Computed values

Ba3Sc2MoO9 (space group P-3m1), electrons by r2SCAN + SOC -> Seebeck coefficient at 600 K (doping 1e+18 per cm³) -761 μV/K, Seebeck coefficient at 600 K (doping 1e+19 per cm³) -562 μV/K, Seebeck coefficient at 600 K (doping 1e+20 per cm³) -364 μV/K, Seebeck coefficient at 600 K (doping 1e+21 per cm³) -168 μV/K
TiVO3 (space group R-3), at 300 K by r2SCAN+U -> frequency below which heat is carried (50%) 85 cm-1, frequency below which heat is carried (90%) 237 cm-1
GaZr<sub>6</sub>Si (space group P-6m2) by PBEsol -> reflectance at 589 nm 57.36 %, refractive index at 589 nm 3.356, extinction coefficient at 589 nm 3.537, refractive index at 193 nm 1.478, extinction coefficient at 193 nm 2.592
Ba<sub>5</sub>P<sub>8</sub> (space group C2/m) by r2SCAN+rVV10 -> bulk over shear modulus 1.78, longitudinal sound speed 4.33 km/s, transverse sound speed 2.45 km/s, mean sound speed 2.73 km/s, Debye temperature 263 K, minimum lattice thermal conductivity 0.54 W/(m K)
antiperovskite PdFe<sub>3</sub>N by r2SCAN -> formation energy -0.15 eV per atom
Al<sub>4</sub>GaN<sub>5</sub> (space group Imm2) by r2SCAN (remark: doubtful) -> electron effective mass 0.38 electron masses
Al<sub>3</sub>SrGe<sub>2</sub> (space group P4/nmm) by r2SCAN -> density 4.06 g/cm³, energy above competing phases 87 meV/atom, cohesive energy 3.71 eV/atom, states at Fermi level 0.22 per eV per atom
TiHf<sub>3</sub>O<sub>8</sub> (space group P-1), at 600 K by r2SCAN -> lattice thermal conductivity 2.7 W/(m K), isotopically pure lattice thermal conductivity 2.7 W/(m K), lattice thermal conductivity in 100 nm grains 2.5 W/(m K), lattice thermal diffusivity 0.79 mm²/s, isochoric heat capacity 3.43 MJ/(m³ K), heat capacity weighted anharmonic linewidth percent of frequency 5.1
TaRhSr<sub>2</sub>O<sub>6</sub> (space group I4/m), Sr on the Rh site (SrRh), in the growth that favours it most by r2SCAN with HSE06 band edges (remark: further charges may be stable) -> formation energy with Fermi level at valence band top (charge -1) 3.00 eV
Hf2Ti3Ge4 (space group P21/c) by r2SCAN -> field gradient Vzz (Hf) 7.36 ×10²¹ V/m², field gradient's asymmetry (Hf) 0.28, quadrupole coupling size (Hf) 600 MHz, highest NQR line (Hf) 127 MHz
erlichmanite (osmium(IV) sulfide) by r2SCAN -> gap slope with pressure 4.2 meV/GPa, calculated gap slope with log volume -0.87 eV, calculated least direct gap slope with log volume -1.12 eV, hydrostatic bulk modulus 208 GPa
InPtRuZr (space group I-4m2) by r2SCAN -> unscreened plasma energy of free electrons 4.78 eV, least unscreened plasma energy over polarisations 1.83 eV, lowest plasmon 13.93 eV, sunlight absorbed by an opaque piece 44 %, daylight through a 10 nm film 18 %, width of hyperbolic range 1.08 eV
wurtzite CdSe (space group P63mc) by revPBE (remark: the highest of several in any direction) -> LO phonon at Γ 185 cm⁻¹; vs expt.: zone-centre LO phonon 213.9 cm⁻¹ (wurtzite, E1, Raman)
ZrGeSb (space group P4/nmm), +1% uniaxial strain along [001] by r2SCAN (remark: without LO-TO splitting) -> highest zone-center phonon 210 cm⁻¹
C<sub>11</sub>H<sub>9</sub>F<sub>2</sub>NO<sub>3</sub> (space group P2<sub>1</sub>) by r2SCAN+rVV10 -> volume 9.5 Å³ per atom
Fm-3m TaC(100) on P-6m2 WN(10-10) by r2SCAN+rVV10 -> work of separation 1.25 J/m², shortest distance across 2.36 Å, contact potential -1.34 eV
Sn<sub>2</sub>AlPt<sub>2</sub>RhY<sub>3</sub> (space group Amm2) by r2SCAN -> states at Fermi level with spin-orbit coupling 0.50 per eV per atom
B20 cobalt monosilicide (space group P2<sub>1</sub>3) by Meep, on r2SCAN -> wire-grid extinction ratio at 248 nm 44.7 dB, wire-grid transmittance at 248 nm 35 %
PbLi<sub>3</sub>KO<sub>4</sub> (space group P-1), electron carriers by r2SCAN + SOC -> Seebeck coefficient at 300 K (doping 1e+18 per cm³) -411 μV/K, Seebeck coefficient at 300 K (doping 1e+19 per cm³) -220 μV/K, Seebeck coefficient at 300 K (doping 1e+20 per cm³) -74 μV/K
Zn<sub>3</sub>As<sub>2</sub>S<sub>2</sub>(101) surface (space group I4<sub>1</sub>/amd) by r2SCAN+rVV10 -> work function 4.92 eV
CoRb<sub>2</sub>O<sub>3</sub> (space group Cmce) by r2SCAN+U -> elastic constant (C11) 97.4 GPa, elastic constant (C12) 14.1 GPa, elastic constant (C13) 20.7 GPa, elastic constant (C22) 57.5 GPa, elastic constant (C23) 21.7 GPa, elastic constant (C33) 68.5 GPa
CoZnMg<sub>14</sub>O<sub>16</sub> (space group P4/mmm) by r2SCAN+U shifted to the HSE06 gap -> refractive index at long wavelengths 1.73, electronic permittivity 2.99, refractive index at 589 nm 1.75, birefringence at long wavelengths 0.010, birefringence at 589 nm 0.012, Abbe number 59
Cu2HgSnSe2Te2 (space group Fmm2), -1% uniaxial strain along [010] by SevenNet-0 (machine-learned potential) -> lowest optical phonon at the zone centre (negative if imaginary) 31.06 cm⁻¹
TiOs/AlN(000-1) by r2SCAN -> interface energy 3.31 J/m²